CuAgAl in P21/m was studied in r²SCAN, where its reflectance at 450 nm equals 54 %, its reflectance at 550 nm equals 49 %, its reflectance at 633 nm equals 61 % and its reflectance at 650 nm equals 63 %.
ordered Rb1.5Na0.5AgSb in Pm was studied in r²SCAN+rVV10, where its per-atom electron population of the occupied Sb(5p) states equals 4.5 and its occupied Sb 5p band center relative to the valence band maximum equals -0.89 eV.
Within r²SCAN, LaCrOSe2 in C2/m is found to have a B/G of 1.82, a P-wave velocity VP of 5.11 km s⁻¹, a shear sound velocity of 2.87 km s⁻¹, an average speed of sound of 3.20 km s⁻¹, a Debye temperature of 356 K and a minimum lattice thermal conductivity κ_min of 0.84 W/mK.
Cs2PdBr4Cl2 in I4/mmm was studied in r²SCAN+rVV10 shifted to the HSE06 gap, where its RI (long-wavelength limit) equals 2.19, its ion-clamped dielectric constant equals 4.81, its index of refraction at 589 nm equals 2.73, its birefringence in the long-wavelength limit equals 0.216, its Δn at 589 nm equals 0.650 and its direct absorption onset at α = 1 μm⁻¹ equals 2.15 eV.